1. monoclinic Ag2HgGeTeSe3 (space group Cm): r2SCAN+rVV10 unit cell volume 433.9 Å³, number of formula units Z 2
2. monoclinic Mg2Ga2Te2Se3 (space group C2/m): r2SCAN+D3(BJ) unit cell volume (18 atoms) 456.2 Å³
3. monoclinic Cd2Ge2AsP2Sb (space group C2): B3LYP+SOC cell volume V 424.5 Å³, number of atoms in the cell 16
4. orthorhombic Cu2Ni (space group Cmcm): r²SCAN cell volume V 132.7 Å³, number of atoms in the cell 12
5. monoclinic (N3S4)(NO3) (space group P2_1/c): rev-vdW-DF2 conventional cell volume 705.3 Å³, number of formula units Z 4
6. rhombohedral CuAl2Cr3S8 (space group R3m): r²SCAN unit-cell volume (hexagonal axes, 42 atoms) 735.8 Å³, volume per atom 17.52 Å³
7. tetragonal CaCu2P2 (space group P4/nmm): r²SCAN unit-cell volume 157.1 Å³, number of formula units Z 2
8. tetragonal Mg4Sc5Rh (space group P4/mmm): GGA-PBEsol unit cell volume 215.2 Å³, number of atoms in the cell 10
9. Fe2Rh3Si (space group P-3m1): r²SCAN unit-cell volume 156.7 Å³, number of atoms in the cell 12, volume per atom 13.06 Å³
10. cubic Hg2CaGe (space group Fm-3m): HSE unit cell volume (16 atoms) 375.6 Å³
11. trigonal Li7Au2 (space group P-31m): r²SCAN volume of the conventional unit cell 152.0 Å³, number of formula units Z 1
12. tetragonal Ni5Co2Sn (space group I4/mmm): SevenNet-0 (machine-learned potential) unit cell volume 191.5 Å³, number of atoms in the cell 16
13. hexagonal MnNiGa (space group P6_3/mmc): GGA-PBEsol unit-cell volume (6 atoms) 72.85 Å³
14. rhombohedral Cd7S5Se2 (space group R3m): Stillinger-Weber (force field) unit cell volume (hexagonal axes, Z = 3) 1076 Å³, volume per atom 25.63 Å³
15. monoclinic IrRu4Ni3 (space group P2/m): r²SCAN unit cell volume (Z = 1) 101.2 Å³
16. CaSn3Se4 (space group Pm-3m): vdW-DF-C09 unit cell volume 216.9 Å³, number of atoms in the cell 8
17. tetragonal Nb3Ir3Ga2As (space group I-4m2): r²SCAN cell volume V (Z = 2) 323.8 Å³
18. LuHfTaO6 (space group Imm2): r²SCAN unit-cell volume (Z = 2) 195.1 Å³
19. triclinic Zn2SnSiSb2P2 (space group P1): r²SCAN unit-cell volume 197.5 Å³, number of formula units Z 1
20. Be2SnGeP2As2 (space group C2): SG4 unit cell volume 309.9 Å³, number of formula units Z 2
21. PtNiSi (space group P63/mmc): PET-OMat-S (machine-learned potential) unit cell volume 76.97 Å³, number of atoms in the cell 6
22. orthorhombic MnCu7As4 (space group Amm2): SevenNet-l3i5 (machine-learned potential) unit-cell volume (24 atoms) 348.9 Å³, volume per atom 14.54 Å³
23. hexagonal ZrMoSi (space group P-62m): PET-OMat-S (machine-learned potential) cell volume 152.1 Å³, number of formula units Z 3, volume per atom 16.90 Å³
24. SnHg2STe2 (space group C2/m): MACE-MPA-0 (machine-learned potential) unit-cell volume 705.7 Å³, number of formula units Z 4
25. tetragonal Y4InSe3 (space group I4/mmm): HSE conventional cell volume 406.4 Å³, number of formula units Z 2
26. cubic ScTiW4 (space group F-43m): SCAN volume of the unit cell (24 atoms) 417.5 Å³, volume per atom 17.40 Å³
27. BaC2 (space group C2/m): r²SCAN volume of the conventional unit cell 280.5 Å³, number of formula units Z 4
28. ScBiO4 (space group C2/c): GGA-PBEsol conventional cell volume (24 atoms) 284.0 Å³, volume per atom 11.83 Å³
29. tetragonal DyCoGa5 (space group P4/mmm): r²SCAN unit-cell volume (7 atoms) 117.7 Å³
30. monoclinic Rh5AuC4 (space group P2_1/c): r²SCAN cell volume 1014 Å³, number of atoms in the cell 80, volume per atom 12.68 Å³
31. hexagonal Mg3In (space group P6_3/mmc): vdW-DF-cx conventional cell volume 178.3 Å³, number of formula units Z 2
32. tetragonal InAlP2 (space group P-4m2): GGA-PBEsol volume of the conventional unit cell (8 atoms) 182.3 Å³, volume per atom 22.79 Å³